Calculated properties

We ran r2SCAN+rVV10 on F-43m BN(110) on R-3 ZnPtF6(01-12) and found that its separation work is 0.76 J/m2, its shortest nearest-neighbour distance across the interface is 1.44 Å and its interfacial dipole shift is -1.01 eV. We ran r2SCAN+rVV10 on R-3m LiCoO2(10-14) on Fd-3m Ge(110), fit 2 and found that its separation work is 1.26 J/m2, its shortest nearest-neighbour distance across the interface is 1.91 Å and its interfacial dipole shift is -0.506 eV.